First-principles data

At the r2SCAN meta-GGA level, intermetallic CaScMg₂Pd₄ in R3̄m shows a bulk modulus of 77 GPa. At the r2SCAN meta-GGA level, the tantalum copper aluminum carbide Ta₃CuAl₂C in Fd3̄m shows a bulk modulus of 207 GPa. According to DFT (PBEsol), the tantalum niobium antimonide TaNb₆Sb in Pm3̄ has a bulk modulus of 187 GPa. According to r2SCAN meta-GGA, intermetallic TiVMoGa in F4̄3m has a bulk modulus of 162 GPa. At the r2SCAN meta-GGA level, divanadium trisulfide in P2₁/m shows a bulk modulus of 74 GPa. According to r2SCAN meta-GGA, intermetallic Fe₂Co₂Al in I4/mmm has a bulk modulus of 184 GPa. According to r2SCAN meta-GGA, intermetallic Y₅AgAl₄ in P4/mmm has a bulk modulus of 67 GPa. At the r2SCAN meta-GGA level, intermetallic Sc₃Zr₂ in C2/c shows a bulk modulus of 71 GPa.